| Formula | Symmetry | Case | Method | Result |
|---|---|---|---|---|
| niobium cobalt germanide NbCoGe | #62 | - | r2SCAN | stiffness matrix element C44 111 GPa; stiffness matrix element C55 115 GPa; stiffness matrix element C66 139 GPa |
| Mg₂PdGa₈ intermetallic | #123 | - | r2SCAN | unscreened Drude plasma frequency ħω_p 7.38 eV; minimum unscreened plasma energy over polarizations 6.57 eV; position of the lowest plasmon resonance 13.98 eV; −ε_1/ε_2 at 633 nm 1.1; α_s (opaque sample) 17 %; visible light transmittance of a 10 nm film 12 % |
| barium scandium tungsten oxide Ba₂ScWO₆ | #12 | - | r²SCAN+U | EFG tensor eigenvalue V_zz for Sc 0.83 ×10²¹ V/m²; η of the EFG at Sc 0.37; abs(C_Q) for Sc 4.43 MHz; Sc NQR frequency ν_NQR (highest line) 0.936 MHz |
| Cu3P11 | Cm | - | r²SCAN shifted to the HSE06 gap | calculated E_onset − E_g 0.50 eV; photon energy hν at the 10 per micron onset of direct absorption 2.36 eV; direct contribution to the absorption coefficient at 589 nm 3.1 per μm; maximum theoretical PV efficiency for a 0.5-micrometer-thick absorber (direct absorption only) 17.2 % |
| BaAs2O6 | P63/mcm | - | r2SCAN | Pugh's ductility index (B/G) 2.10; longitudinal sound velocity 6.10 km s⁻¹; transverse sound velocity 3.29 km s⁻¹; v_m 3.68 km s⁻¹; Debye characteristic temperature 459 K; κ_min 1.2 W/(m K) |
| thallium strontium niobium oxide TlSr₂NbO₆ | #14 | - | r²SCAN shifted to the HSE06 gap | photon energy hν at the 1 per micron onset of direct absorption 4.00 eV; calculated E_onset − E_g 0.48 eV; photon energy hν at the 10 per micron onset of direct absorption 4.37 eV; direct contribution to the absorption coefficient at 589 nm 0.00 per μm; maximum theoretical PV efficiency for a 0.5-micrometer-thick absorber (direct absorption only) 0.0 % |
| Zn₃HgS₂Se₂ | #160 | -1% biaxial strain in the (0001) plane | r2SCAN | E_strained − E_unstrained 1.827 meV atom⁻¹; average in-plane stress (tensile positive) -1.229 GPa |
| Rb₂(C₆HO₄Cl₂)₂(C₆H₂O₄Cl₂)·6H₂O | #2 | - | r²SCAN+rVV10 | EFG tensor eigenvalue V_zz for Rb -3.24 ×10²¹ V/m²; η of the EFG at Rb 0.88; abs(C_Q) for Rb 10.5 MHz; Rb NQR frequency ν_NQR (highest line) 5.87 MHz |
| cesium bismuth telluride Cs₈Bi₂Te | #71 | - | r²SCAN+rVV10 shifted to the HSE06 gap | calculated E_onset − E_g 0.45 eV; photon energy hν at the 10 per micron onset of direct absorption 1.95 eV; direct contribution to the absorption coefficient at 589 nm 18 per μm; maximum theoretical PV efficiency for a 0.5-micrometer-thick absorber (direct absorption only) 19.1 % |
| Np₂K₃O₅F₂ | #63 | - | r²SCAN+U | average volume of potassium atoms by Bader partitioning 19.8 Å^3; average volume of neptunium atoms by Bader partitioning 15.8 Å^3; average volume of oxygen atoms by Bader partitioning 15.8 Å^3; average volume of fluorine atoms by Bader partitioning 18.7 Å^3 |
| Si₃PON₅ | #1 | - | r2SCAN | crystallographic density D_x 2.90 g/cm3; ΔE vs. competing phases 4 meV atom⁻¹; cohesive energy 5.73 eV atom⁻¹ |
| Sc5Sb3N | P63/mcm | - | r2SCAN | Sc 3d projected DOS at the Fermi level (states/eV per Sc atom) 1.01; Sb 5s projected DOS at the Fermi level (states/eV per Sb atom) 0.006; Sb 5p projected DOS at the Fermi level (states/eV per Sb atom) 0.072; N 2p projected DOS at the Fermi level (states/eV per N atom) 0.075 |
| AlTi₄N₃ MAX phase | - | Ca substitutional on Ti (3-fold site), 3.12% Ca | HSEsol | calculated E_LUMO − E_HOMO 0.000 eV |
| MoS₂(0001) (P6₃/mmc)/La₂SiO₅(010) (P2₁/c) heterostructure | - | - | r²SCAN+rVV10 with HSE06 band edges | VBO (film − the substrate) 1.48 eV; CBO (film − the substrate) -3.32 eV |
| Rb2LiPuCl6 | Fm-3m | - | r²SCAN+rVV10 | magnitude of the Pu spin magnetic moment with spin-orbit coupling 4.50 μB |
| NiTeF₆ | #148 | - | r²SCAN+U | EFG tensor eigenvalue V_zz for F 12.3 ×10²¹ V/m²; η of the EFG at F 0.25 |